Calculated properties

At the PBEsol+DMFT level, TiW<sub>2</sub>Mn in #129 shows a linear specific heat coefficient γ of 5.752 mJ/(mol K²).